r2SCAN+rVV10 shifted to the HSE06 gap predicts that KTlHgSe₂ (Pccm) has a calculated onset–gap separation (E_onset − E_gap) of 0.44 eV, a threshold energy for direct absorption of 10 per micrometer of 3.78 eV, an optical absorption coefficient for vertical transitions at a wavelength of 589 nm of 0.00 per μm and a photovoltaic efficiency limit of a 0.5 μm film from direct optical transitions of 11.1 %.
r2SCAN+rVV10 shifted to the HSE06 gap gives Cs3NaNp2Te6 (C2/m) a calculated onset–gap separation (E_onset − E_gap) of 0.05 eV, a threshold energy for direct absorption of 10 per micrometer of 2.06 eV, an optical absorption coefficient for vertical transitions at a wavelength of 589 nm of 12 per μm and a photovoltaic efficiency limit of a 0.5 μm film from direct optical transitions of 27.7 %.